DFT results

AsSiZr (#129)
functional: DFT (r2SCAN)
cell volume: 109.0 Å³
number of atoms in the cell: 6

Al2MgPt2Y (#164)
functional: mBEEF
unit cell volume: 108.2 Å³
number of atoms in the cell: 6

Cd3HgS2Se2 (#160)
functional: DFT (PBEsol)
conventional cell volume (hexagonal axes, 24 atoms): 636.8 Å³

Mo4SSeTe6 (#156)
functional: rev-vdW-DF2
volume of the conventional unit cell: 284.3 Å³
number of formula units Z: 1